DFT results

compound & space group & theory & result \\
\hline
UCm2N4 & Pbam, #55 & r2SCAN & m*_DOS (electrons) 6.1 m_e; NC (300 K) 3.8e+20 cm^-3; energy separation to the next conduction band of the same spin 0.00 eV; effective hole mass 1.6 m_e; hole density-of-states effective mass 2.0 m_e; NV (300 K) 7.4e+19 cm^-3 \\
NiGaIO6 & P-31c, #163 & r2SCAN & m*_DOS (electrons) 0.39 m_e; NC (300 K) 6.2e+18 cm^-3; energy separation to the next conduction band of the same spin 0.91 eV; effective hole mass 6.4 m_e; hole density-of-states effective mass 16 m_e; NV (300 K) 1.6e+21 cm^-3 \\
Ca2MnNb2O8 & C2/c, #15 & r2SCAN+U & m*_DOS (electrons) 9.7 m_e; NC (300 K) 7.6e+20 cm^-3; energy separation to the next conduction band of the same spin 0.00 eV; effective hole mass 11 m_e; hole density-of-states effective mass 12 m_e; NV (300 K) 1e+21 cm^-3 \\
Ba2CdB6O12 & R-3, #148 & r2SCAN & m*_DOS (electrons) 0.56 m_e; NC (300 K) 1.1e+19 cm^-3; energy difference between the first and second conduction bands 1.60 eV; effective hole mass 3.2 m_e; hole density-of-states effective mass 9.3 m_e; NV (300 K) 7.2e+20 cm^-3 \\
BaVF4 & Cmcm, #63 & r2SCAN+U & m*_DOS (electrons) 0.57 m_e; NC (300 K) 1.1e+19 cm^-3; energy separation to the next conduction band of the same spin 0.64 eV; effective hole mass 32 m_e; hole density-of-states effective mass 32 m_e; NV (300 K) 4.5e+21 cm^-3 \\
Rb2GaWF6 & Fm-3m, #225 & r2SCAN+U & m*_DOS (electrons) 5.5 m_e; NC (300 K) 3.2e+20 cm^-3; energy separation to the next conduction band of the same spin 0.13 eV; hole density-of-states effective mass 34 m_e; NV (300 K) 5e+21 cm^-3; energy offset ΔE to the next same-spin valence band 0.00 eV \\
Rb2KRuF6 & C2/m & r2SCAN & m*_DOS (electrons) 10 m_e; NC (300 K) 8.1e+20 cm^-3; energy separation to the next conduction band of the same spin 1.71 eV; spin splitting between the conduction band edges 1.63 eV; effective hole mass 49 m_e; hole density-of-states effective mass 25 m_e \\
NaPrCr2O8 & I-4m2, #119 & r2SCAN & m*_DOS (electrons) 1.2 m_e; NC (300 K) 3.3e+19 cm^-3; energy difference between the first and second conduction bands 0.41 eV; effective hole mass 5.4 m_e; hole density-of-states effective mass 6.7 m_e; NV (300 K) 4.3e+20 cm^-3 \\
ZnPdCl6 & P-31c, #163 & r2SCAN+rVV10 & m*_DOS (electrons) 11 m_e; NC (300 K) 9.6e+20 cm^-3; energy difference between the first and second conduction bands 0.00 eV; effective hole mass 4.6 m_e; hole density-of-states effective mass 12 m_e; NV (300 K) 1e+21 cm^-3 \\
KYSiSe4 & P21 & r2SCAN+rVV10 & m*_DOS (electrons) 2.2 m_e; NC (300 K) 8.2e+19 cm^-3; energy difference between the first and second conduction bands 0.33 eV; effective hole mass 1.1 m_e; hole density-of-states effective mass 2.7 m_e; NV (300 K) 1.1e+20 cm^-3 \\
SrGa2O4 & P21/c, #14 & r2SCAN & m*_DOS (electrons) 0.37 m_e; NC (300 K) 5.7e+18 cm^-3; energy difference between the first and second conduction bands 1.56 eV; hole density-of-states effective mass 21 m_e; NV (300 K) 2.4e+21 cm^-3; energy spacing of the two uppermost valence bands 0.00 eV \\
C32H36N8O2Tl2 & P-1 & r2SCAN+rVV10 & m*_DOS (electrons) 6.3 m_e; NC (300 K) 4e+20 cm^-3; energy difference between the first and second conduction bands 0.00 eV; effective hole mass 23 m_e; hole density-of-states effective mass 17 m_e; NV (300 K) 1.7e+21 cm^-3 \\